First-principles data

LiRhIn2 in Fm-3m, (111) surface, ending in half a plane of Li over In; r2SCAN; half the trace of the surface stress tensor (tensile positive): 2.1 N/m